First-principles data

At the DFT-r2SCAN level, LaZn2GeC (Cmcm) (biaxial ε∥ = +0.8%, (001) plane) shows a R at 589 nm of 44.14 %, a n at 589 nm of 3.116, an extinction coefficient κ (λ = 589 nm) of 2.318, a n at 193 nm of 1.250 and an extinction coefficient κ (λ = 193 nm) of 2.048.

At the DFT-r2SCAN level, AgAuSn8 (C222) shows a R at 589 nm of 76.88 %, a n at 589 nm of 2.704, an extinction coefficient κ (λ = 589 nm) of 5.750, a n at 193 nm of 0.537 and an extinction coefficient κ (λ = 193 nm) of 2.017.